La4CNTeCl3 in R3m was studied in r2SCAN+D4, where its V/N equals 27.3 Å^3/atom.